{"formula": "Ni5Mg", "sg": "Cmmm", "xc": "PET-OMat-S (machine-learned potential)", "unit cell volume [Å³]": 138.8, "number of formula units Z": 2}
{"formula": "In2MoNaF6", "sg": "Fm-3m", "xc": "r²SCAN", "unit-cell volume (40 atoms) [Å³]": 632.2}
{"formula": "Cu2SnTe3", "sg": "Imm2", "xc": "r²SCAN", "unit cell volume (Z = 2) [Å³]": 344.4}
{"formula": "Ni2NbAl", "sg": "Fm-3m", "xc": "LDA", "unit cell volume [Å³]": 202.7, "number of atoms in the cell": 16}